{"compound": "Hf2N2S", "space_group": "No. 71", "system": "interstitial Hf, Δμ at the growth limit of lowest defect ΔHf", "method": "r2SCAN with HSE06 band edges", "remark": "further charges may be stable", "formation energy with Fermi level in mid gap [eV]": 1.58}